Calculated properties

PET-MAD-S 1.6 (machine-learned potential) predicts that ZnAg₂SiSe₂S₂ [#5] has a volume of the unit cell of 357.7 Å³, a number of atoms in the cell of 16 and a volume per atom of 22.35 Å³. r2SCAN+rVV10 predicts that Ag₅AsS₄Br₂ [#38] has a volume of the unit cell (24 atoms) of 541.9 Å³ and a volume per atom of 22.58 Å³. DFT (LDA) predicts that BiSb₃O₄Br₄ [#107] has a volume of the unit cell of 458.0 Å³ and a number of atoms in the cell of 24. TM gives PdPtCa₂ [#123] a volume of the unit cell of 83.03 Å³, a number of atoms in the cell of 4 and a volume per atom of 20.76 Å³. DFT-PBE gives PbCuF8 [P-1] a volume of the unit cell of 165.4 Å³, a number of formula units Z of 1 and a volume per atom of 16.54 Å³. r2SCAN+rVV10 predicts that C₆H₆AgNO₃S [#14] has a volume of the unit cell (72 atoms) of 736.6 Å³ and a volume per atom of 10.23 Å³. r2SCAN+U gives TiAlSc₁₆Fe₃Cu₁₅O₃₈N [#8] a volume of the unit cell (150 atoms) of 1845 Å³. DFT-PBEsol gives Ni₂LaAsN [#63] a volume of the unit cell (Z = 4) of 284.4 Å³. r2SCAN+rVV10 gives zirconium disilicide (ZrSi₂) [#63] a volume of the unit cell of 199.7 Å³, a number of formula units Z of 4 and a volume per atom of 16.64 Å³. DFT-r2SCAN gives Sn₂SeTe [#8] a volume of the unit cell of 734.3 Å³, a number of formula units Z of 6 and a volume per atom of 30.59 Å³. r2SCAN+rVV10 predicts that V3Sb4 [C2/m] has a volume of the unit cell of 293.6 Å³ and a number of formula units Z of 2. DFT-r2SCAN gives CuW [#129] a volume of the unit cell of 56.22 Å³ and a number of atoms in the cell of 4. DFT-r2SCAN gives NiFeP [#129] a volume of the unit cell (Z = 2) of 68.28 Å³. BEEF-vdW predicts that α-pentatantalum trisilicide has a volume of the unit cell of 511.7 Å³, a number of atoms in the cell of 32 and a volume per atom of 15.99 Å³. DFT-r2SCAN predicts that Ra₄CmIr₃O₁₂ [#12] has a volume of the unit cell (40 atoms) of 618.4 Å³. DFT (LDA) predicts that Co₄ScZrSi₄ [#65] has a volume of the unit cell of 258.7 Å³ and a number of atoms in the cell of 20. DFT-r2SCAN predicts that BiRhS2 [R-3m] has a volume of the unit cell (hexagonal axes, 12 atoms) of 262.0 Å³. r2SCAN+D3(BJ)-ATM gives CaTlO6Br [P312] a volume of the unit cell (Z = 1) of 120.1 Å³ and a volume per atom of 13.34 Å³. r2SCAN+D4 gives rock-salt NaCl [Fm-3m] a volume of the unit cell (Z = 4) of 174.6 Å³. PET-MAD-S 1.6 (machine-learned potential) predicts that delafossite YCuO₂ [#166] has a volume of the unit cell (hexagonal axes, 12 atoms) of 183.6 Å³ and a volume per atom of 15.30 Å³. DFT-PBEsol gives 2H delafossite copper indium oxide a volume of the unit cell (8 atoms) of 108.4 Å³. DFT-r2SCAN gives AlNiCoTi [#216] a volume of the unit cell of 200.8 Å³, a number of formula units Z of 4 and a volume per atom of 12.55 Å³. PBEsol+D3 predicts that Zn₄Se₃Te [#8] has a volume of the unit cell of 378.5 Å³, a number of atoms in the cell of 16 and a volume per atom of 23.66 Å³. r2SCAN+D4 gives PtCOI₂ [#15] a volume of the unit cell of 1165 Å³, a number of atoms in the cell of 40 and a volume per atom of 29.13 Å³.